Formula & Symmetry & Functional & Result \\
\hline
tetragonal V4FePt5 & P4/mmm & r²SCAN & states at the Fermi level per eV per atom of its element (V 3d) 0.93; states at the Fermi level per eV per atom of its element (Fe 3d) 0.54; states at the Fermi level per eV per atom of its element (Pt 5d) 0.18 \\
BaPd2GeAs & I4/mmm & r²SCAN & states at the Fermi level per eV per atom of its element (Ba 5d) 0.32; states at the Fermi level per eV per atom of its element (Pd 4d) 0.24; states at the Fermi level per eV per atom of its element (Ge 4s) 0.062; states at the Fermi level per eV per atom of its element (Ge 4p) 0.54; states at the Fermi level per eV per atom of its element (As 4s) 0.019; states at the Fermi level per eV per atom of its element (As 4p) 0.35 \\
monoclinic Au7Sn & C2/m & r²SCAN & states at the Fermi level per eV per atom of its element (Au 5d) 0.089; states at the Fermi level per eV per atom of its element (Sn 5s) 0.12; states at the Fermi level per eV per atom of its element (Sn 5p) 0.46 \\
orthorhombic ordered Hf0.25Zr0.75 & Imm2 & r²SCAN & states at the Fermi level per eV per atom of its element (Hf 5d) 0.57; states at the Fermi level per eV per atom of its element (Zr 4d) 0.67 \\
SrGaAl & P4/nmm & r²SCAN & states at the Fermi level per eV per atom of its element (Sr 4d) 0.21; states at the Fermi level per eV per atom of its element (Ga 4s) 0.018; states at the Fermi level per eV per atom of its element (Ga 4p) 0.15; states at the Fermi level per eV per atom of its element (Al 3p) 0.11 \\
orthorhombic YSc3P4 & Cmmm & r²SCAN & states at the Fermi level per eV per atom of its element (Y 4d) 0.11; states at the Fermi level per eV per atom of its element (Sc 3d) 0.11; states at the Fermi level per eV per atom of its element (P 3p) 0.080 \\
orthorhombic Ti2AuN & Cmcm & r²SCAN & states at the Fermi level per eV per atom of its element (Ti 3d) 0.54; states at the Fermi level per eV per atom of its element (Au 5d) 0.086; states at the Fermi level per eV per atom of its element (N 2p) 0.034 \\
Ti2AuSn & I4/mmm & r²SCAN & states at the Fermi level per eV per atom of its element (Ti 3d) 0.38; states at the Fermi level per eV per atom of its element (Au 5d) 0.051; states at the Fermi level per eV per atom of its element (Sn 5s) 0.002; states at the Fermi level per eV per atom of its element (Sn 5p) 0.081 \\
Zr2GeTe & R3m & r²SCAN & states at the Fermi level per eV per atom of its element (Zr 4d) 0.19; states at the Fermi level per eV per atom of its element (Ge 4s) 0.00; states at the Fermi level per eV per atom of its element (Ge 4p) 0.008; states at the Fermi level per eV per atom of its element (Te 5s) 0.001; states at the Fermi level per eV per atom of its element (Te 5p) 0.012 \\
Sc3CuAl3 & Imm2 & r²SCAN & states at the Fermi level per eV per atom of its element (Sc 3d) 1.03; states at the Fermi level per eV per atom of its element (Cu 3d) 0.13; states at the Fermi level per eV per atom of its element (Al 3p) 0.29 \\
tetragonal Zr3Al2 & P42/mnm & r²SCAN & states at the Fermi level per eV per atom of its element (Zr 4d) 1.39; states at the Fermi level per eV per atom of its element (Al 3p) 0.22 \\
orthorhombic MgRh3B & Imm2 & r²SCAN & states at the Fermi level per eV per atom of its element (Rh 4d) 1.05; states at the Fermi level per eV per atom of its element (B 2p) 0.23 \\
orthorhombic RhPtZnGa & Pmmm & r²SCAN & states at the Fermi level per eV per atom of its element (Rh 4d) 0.36; states at the Fermi level per eV per atom of its element (Pt 5d) 0.14; states at the Fermi level per eV per atom of its element (Zn 3d) 0.007; states at the Fermi level per eV per atom of its element (Ga 4s) 0.054; states at the Fermi level per eV per atom of its element (Ga 4p) 0.16 \\
monoclinic Sr2AgAs2 & C2/m & r²SCAN+rVV10 & states at the Fermi level per eV per atom of its element (Sr 4d) 0.006; states at the Fermi level per eV per atom of its element (Ag 4d) 0.004; states at the Fermi level per eV per atom of its element (As 4s) 0.005; states at the Fermi level per eV per atom of its element (As 4p) 0.016 \\
Cu3Te2S & Cmcm & r²SCAN & states at the Fermi level per eV per atom of its element (Cu 3d) 0.22; states at the Fermi level per eV per atom of its element (Te 5s) 0.007; states at the Fermi level per eV per atom of its element (Te 5p) 0.42; states at the Fermi level per eV per atom of its element (S 3p) 0.30 \\
orthorhombic Y2CoSn6 & Cmmm & r²SCAN & states at the Fermi level per eV per atom of its element (Y 4d) 0.48; states at the Fermi level per eV per atom of its element (Co 3d) 0.71; states at the Fermi level per eV per atom of its element (Sn 5s) 0.036; states at the Fermi level per eV per atom of its element (Sn 5p) 0.25 \\
hexagonal LaIrGe & P63/mmc & r²SCAN & states at the Fermi level per eV per atom of its element (La 5d) 0.62; states at the Fermi level per eV per atom of its element (La 4f) 0.11; states at the Fermi level per eV per atom of its element (Ir 5d) 0.64; states at the Fermi level per eV per atom of its element (Ge 4s) 0.034; states at the Fermi level per eV per atom of its element (Ge 4p) 0.60 \\
monoclinic Sc2FeGeSi & C2/m & r²SCAN & states at the Fermi level per eV per atom of its element (Sc 3d) 0.46; states at the Fermi level per eV per atom of its element (Fe 3d) 0.51; states at the Fermi level per eV per atom of its element (Ge 4s) 0.009; states at the Fermi level per eV per atom of its element (Ge 4p) 0.093; states at the Fermi level per eV per atom of its element (Si 3p) 0.098 \\
tetragonal NbRuPtGa & I-4m2 & r²SCAN & states at the Fermi level per eV per atom of its element (Nb 4d) 0.30; states at the Fermi level per eV per atom of its element (Ru 4d) 0.13; states at the Fermi level per eV per atom of its element (Pt 5d) 0.12; states at the Fermi level per eV per atom of its element (Ga 4s) 0.004; states at the Fermi level per eV per atom of its element (Ga 4p) 0.088 \\
tetragonal VCr5Ge2 & P-4m2 & r²SCAN & states at the Fermi level per eV per atom of its element (V 3d) 0.60; states at the Fermi level per eV per atom of its element (Cr 3d) 0.89; states at the Fermi level per eV per atom of its element (Ge 4s) 0.008; states at the Fermi level per eV per atom of its element (Ge 4p) 0.078 \\
Th2GeSe & R-3m & r²SCAN+rVV10 & states at the Fermi level per eV per atom of its element (Th 6d) 0.67; states at the Fermi level per eV per atom of its element (Th 5f) 0.40; states at the Fermi level per eV per atom of its element (Ge 4s) 0.002; states at the Fermi level per eV per atom of its element (Ge 4p) 0.13; states at the Fermi level per eV per atom of its element (Se 4p) 0.070 \\
TaVMo14 & Cmmm & r²SCAN & states at the Fermi level per eV per atom of its element (Ta 5d) 0.27; states at the Fermi level per eV per atom of its element (V 3d) 0.55; states at the Fermi level per eV per atom of its element (Mo 4d) 0.42 \\
rhombohedral Cs2UTe3O12 & R-3m & r²SCAN & states at the Fermi level per eV per atom of its element (U 6d) 0.038; states at the Fermi level per eV per atom of its element (U 5f) 0.32; states at the Fermi level per eV per atom of its element (Te 5s) 0.15; states at the Fermi level per eV per atom of its element (Te 5p) 0.015; states at the Fermi level per eV per atom of its element (O 2p) 0.045 \\
trigonal Ti6Sn2N & P-3m1 & r²SCAN & states at the Fermi level per eV per atom of its element (Ti 3d) 0.90; states at the Fermi level per eV per atom of its element (Sn 5s) 0.005; states at the Fermi level per eV per atom of its element (Sn 5p) 0.091; states at the Fermi level per eV per atom of its element (N 2p) 0.043 \\